First-principles data

Hf2TiNiRh2Al3 (Amm2); DFT-r2SCAN; nearest neighbours (Ni–Al): 2.42 Å; nearest neighbours (Rh–Al): 2.66 Å; nearest neighbours (Ti–Rh): 2.67 Å; nearest neighbours (Hf–Rh): 2.73 Å
BaY2Ni4Ga2 (C2/m); DFT-r2SCAN; nearest neighbours (Ni–Ga): 2.40 Å; nearest neighbours (Y–Ni): 2.84 Å; nearest neighbours (Ba–Ni): 2.91 Å
C10H13NO (P1); r²SCAN+rVV10; nearest neighbours (H–N): 1.01 Å; nearest neighbours (C–H): 1.08 Å; nearest neighbours (C–O): 1.24 Å; nearest neighbours (C–C): 1.39 Å
PuMgSnH (P4/nmm); DFT-r2SCAN; nearest neighbours (Pu–H): 2.42 Å; nearest neighbours (Mg–Sn): 2.89 Å